Calculated properties

formula  functional  remark  result
tetragonal MnPd(001) with a cubic Na(100) overlayer  r²SCAN+rVV10  -  work of separation 1.42 J/m²; shortest distance across 2.88 Å; contact potential -2.01 eV
orthorhombic InPO4(011) with a tetragonal ZrS(001) overlayer  r²SCAN+rVV10  this method failed a lab check: work of separation  work of separation 1.59 J/m²
rhombohedral CsGeI3(11-20) with a tetragonal MnO2(100) overlayer  r²SCAN+rVV10  -  work of separation 0.409 J/m²; shortest distance across 2.83 Å; interface dipole 1.24 eV
SiC(110) [F-43m] with an orthorhombic YScO3(100) overlayer  r²SCAN+rVV10  -  work of separation 2.90 J/m²; shortest distance across 1.69 Å; interface dipole -2.35 eV